Calculated properties

compound  symmetry  case  experiment  functional  remark  ΔH_f [eV per atom]
DyCo2Ge2  I4/mmm  -  -  DFT (PBEsol)  -  -0.68
HfPdNi2Si4  No. 6  -  -  HSE06 hybrid DFT  doubtful: it includes the strain energy of another functional's geometry  -0.49
manganese(II) bromide (MnBr2)  No. 166  -  MnBr2 (trigonal, P-3m1): formation enthalpy -379 kJ/mol (298 K)  r²SCAN+U+rVV10  -  -1.26
MnPt2Zn2  No. 65  -  -  r2SCAN meta-GGA  -  -0.53
ordered CrCoAl0.5Ga0.5  No. 39  (2,2) superlattice  -  DFT (PBEsol)  -  -0.15
Rb3Cd2CrCl9  No. 12  -  -  r²SCAN+U+rVV10  -  -1.74
Tl2MnSnTe4  No. 121  -  -  HSE06 hybrid DFT  -  -0.43
TiAsS  No. 71  -  -  r2SCAN meta-GGA  -  -1.09
La3NiPt2  No. 62  -  -  r2SCAN meta-GGA  -  -0.92
γ-triphosphorus pentanitride  -  -  P3N5 (phase not stated): formation enthalpy -71.4 kcal/mol (298 K)  r2SCAN meta-GGA  -  -0.33
Ti6Se5O  P-62m  -  -  BEEF-vdW  -  -1.15
stannite-type copper zinc germanium sulfide  -  -  -  PET-MAD-S 1.6 (machine-learned potential)  -  -0.59
Sc2ZrAl6  No. 191  -  -  DFT-LDA  doubtful: it includes the strain energy of another functional's geometry  -0.50
In2VAsSe6  No. 11  -  -  r²SCAN+rVV10  -  -0.60
MnFe2TiO6  No. 146  -  -  r²SCAN+U  -  -2.25
SrCaLa4C2Sn2  I4/mmm  -  -  r2SCAN meta-GGA  -  -0.57
CaZr3N4  No. 139  -  -  r²SCAN+rVV10  -  -1.90
CeOsSi3  No. 107  -  -  r2SCAN meta-GGA  -  -0.68
Ba2Sn5Ge  I4mm  -  -  r2SCAN meta-GGA  -  -0.41
praseodymium zirconate (Pr2Zr2O7)  No. 227  -  -  r2SCAN meta-GGA  -  -3.73
Pd5Sn7  I4mm  -  -  vdW-DF  doubtful: it includes the strain energy of another functional's geometry  -0.20
Tl2TiO3  Pnma  -  -  r²SCAN+rVV10  -  -2.09
Cu2UO2(PO4)2  No. 12  -  -  r2SCAN meta-GGA  -  -2.23
VMnSi2  No. 216  -  -  r2SCAN meta-GGA  doubtful  -0.01